With HSE06 hybrid DFT, we obtain for (H$_5$O$_2$)$_2$(SeO$_4$) [P-42$_1$c] a calculated band gap of 6.50 eV.
With HSE06 hybrid DFT, we obtain for La$_2$OS$_2$ [Pnma] a calculated band gap of 3.08 eV.